HISS run on Ti6BP2 in P-62m, V_P^0, 27-site supercell finished: electronic DOS in a window of about ±0.4 eV centered on the Fermi energy = 0.378 states/eV per atom
r²SCAN run on La4O4Se3 in Amm2 finished: maximum longitudinal piezoelectric coefficient e33* = 1.23 C m⁻², magnitude of dh = 1.1 pC/N, longitudinal g_max = 177 mV m/N, largest squared thickness coupling factor = 5.3 %, peak electromechanical coupling k² of the shear thickness mode = 42.9 %, maximum effective transverse piezoelectric stress constant of a clamped thin film = 2.79 C m⁻²
r²SCAN run on La3Pd4Se in P4/mmm finished: calculated density = 8.06 g/cc, energy relative to competing phases = 50 meV per atom, cohesion energy = 5.00 eV atom⁻¹, total DOS at the Fermi energy = 0.47 per eV per atom
r²SCAN run on Zr3Ga in Pm-3n finished: net magnetization = 0.07 μ_B/atom
r²SCAN run on SiO2 in P6322 finished: ab-plane effective electron mass = 0.58 m0, electron effective mass along the c axis = 0.58 m0 [measured: SiO2 (amorphous): electron mass 0.5 m_e (film, tunnelling effective mass, thermally grown thin oxide, Fowler-Nordheim tunnelling)]
r²SCAN run on RbGeIO6 in P312 finished: unsigned quadrupole coupling constant (QCC) of Ge = 6.91 MHz, highest Ge NQR frequency = 1.15 MHz, electric field gradient Vzz at I = 2.62 ×10²¹ V/m², EFG asymmetry parameter η at the I site = 0.00, unsigned quadrupole coupling constant (QCC) of I = 43.6 MHz, highest I NQR frequency = 13.1 MHz
r2SCAN+rVV10 run on Li26AgBi9 in P-62m finished: calculated density = 4.82 g/cc, energy relative to competing phases = 7 meV per atom, cohesion energy = 2.49 eV atom⁻¹
r2SCAN+U+rVV10 run on Cr3TeI7 in P3m1 finished: electron effective mass m* = 0.81 m0
r²SCAN run on TaSi in P213 finished: volume = 15.8 Å³ per atom
a fit to the RPA's screening (on r2SCAN's bands) run on LaMg2TaN4 in P3121 finished: screening parameter = 1.33 Å⁻¹
r²SCAN run on Tc2Co3Ga in Cmmm finished: calculated density = 9.67 g/cc, energy relative to competing phases = 133 meV per atom, cohesion energy = 4.90 eV atom⁻¹, total DOS at the Fermi energy = 0.41 per eV per atom
the study of a defect (r2SCAN, against HSE06's band edges) run on BaBeSiO2F4 in P-1, V_O finished: ΔHf of the defect at EF = E_VBM + Eg/2 in its most favorable growth limit = -2.03 eV